Calculated properties

We ran r²SCAN on LaZrSn [P4/nmm] and found that its K is 64.4 GPa.
We ran r2SCAN+rVV10 on TaPd<sub>2</sub>Te<sub>3</sub> [P2<sub>1</sub>/m] and found that its bulk modulus is 37 GPa.
When YSc<sub>2</sub>InO [P4/mmm] is calculated with r²SCAN, the worst-axis resistivity scaling figure of merit ρ<sub>0</sub> × λ is 13.9 ×10⁻¹⁶ Ω m².
We ran r²SCAN on Ca<sub>2</sub>Pt<sub>4</sub>ZnSn<sub>3</sub> [P-4m2] and found that its volume is 21 A^3/atom.
We ran r2SCAN+rVV10 on La<sub>3</sub>InSe<sub>2</sub> [Immm] and found that its number of electrons in occupied 5d states per La atom is 2.1, its occupied La 5d band center relative to the Fermi level is -2.43 eV, its number of electrons in occupied 4f states per La atom is 0.1, its occupied La 4f band center relative to the Fermi level is -2.03 eV, its number of electrons in occupied 5s states per In atom is 1.2 and its occupied In 5s band center relative to the Fermi level is -5.03 eV.
When Ni<sub>6</sub>GeAs [P4/mmm] is calculated with HSE (remark: doubtful: it includes the strain energy of another functional's geometry), the formation energy is -0.2 eV atom⁻¹.
When BaPd<sub>2</sub> [P6/mmm] is calculated with GGA-PBEsol, the volume is 25 A^3/atom.
We ran r2SCAN+U on BaNdFe<sub>2</sub>O<sub>5</sub> [Pmma] and found that its conduction-band density-of-states effective mass is 1.1 m_0, its N<sub>C</sub> (300 K) is 2.9e+19 cm⁻³, its energy separation to the next conduction band of the same spin is 0.48 eV, its effective mass of holes is 12 m_0, its DOS effective mass m*<sub>DOS</sub> (holes) is 17 m_0 and its effective DOS N<sub>v</sub> (T = 300 K) is 1.7e+21 cm⁻³.
We ran r²SCAN on Ni2TiSn [Fm-3m] and found that its computed SOC-corrected band gap is 0.00 eV. As measured, it has a band gap of 0 eV (Heusler, a metal, no gap).
When SnS (tin(II) sulfide) [P-1] is calculated with r2SCAN+rVV10, the C24 is 1.5 GPa, the C25 is 3.2 GPa, the C26 is 2.3 GPa, the C34 is -0.4 GPa, the C35 is 1.2 GPa and the C36 is 1.2 GPa.
We ran r²SCAN on CaTiTeO<sub>6</sub> [P312] and found that its electric field gradient V<sub>zz</sub> at Ca is -0.74 ×10²¹ V/m², its Ca quadrupolar asymmetry parameter η<sub>Q</sub> is 0.00, its size of the Ca NMR quadrupolar coupling C<sub>Q</sub> is 0.729 MHz, its max. NQR freq. (Ca) is 0.156 MHz, its electric field gradient V<sub>zz</sub> at Ti is 2.19 ×10²¹ V/m² and its Ti quadrupolar asymmetry parameter η<sub>Q</sub> is 0.00.
We ran MACE-MPA-0 (machine-learned potential) on BaCaSnBiO<sub>6</sub> [F-43m] (pressure: 3 GPa) and found that its volume is 15 A^3/atom.